DFT results

Compound, Space group, Case, Method, Result
Ce₂Br₅, P2₁/m, -, DFT (r2SCAN), net magnetization 0.43 μB/atom
Zr₃TaN₄, R-3m, -, DFT (r2SCAN), shear elastic modulus 159 GPa; Young's modulus E 402 GPa
Cs₃GaGe₂O₇, C2/c, -, DFT (r2SCAN), splitting of the top two valence bands 0.00 eV
alarsite (AlAsO₄), -, T/K = 300, DFT (r2SCAN), κ_L ∥ a (within one 100 nm grain) 2.4 W/(m K); b-axis lattice thermal conductivity of a single 100 nm grain 2.4 W/(m K); intragranular κ_lat along the c axis (grain size 100 nm) 4.8 W/(m K)
TlGdSeS, R3m, -, r²SCAN+rVV10, energy separation to the next valence band of the same spin 0.90 eV
Pt₃InO₆, Cmmm, -, DFT (r2SCAN), bulk resistivity times mean free path along the axis where the product is largest 101 ×10⁻¹⁶ Ω m²
Gd₆AcSc₇O₁₄, R-3, -, DFT (r2SCAN), net magnetization 0.00 μB/atom
Ti₆Fe₁₅Si₇, R-3, -, DFT (r2SCAN), volume per atom 11.2 Å³/atom